First-principles data

r2SCAN gives TlPt3O4 (Fm-3m) an EFG tensor eigenvalue Vzz for O of -8.09 ×10²¹ V/m², an O-site field-gradient asymmetry parameter of 0.00, an abs(CQ) for O of 5.01 MHz and a maximum oxygen nuclear quadrupole resonance (NQR) frequency of 1.50 MHz.